{"compound": "amorphous SiO2/HfO2 with a mixed-oxide dipole layer (75% Mo, 25% Ta)", "method": "r2SCAN", "remark": "a learned potential made the glass", "added thickness [Å]": 4.20, "energy per cation from its crystalline oxide [eV]": 0.000}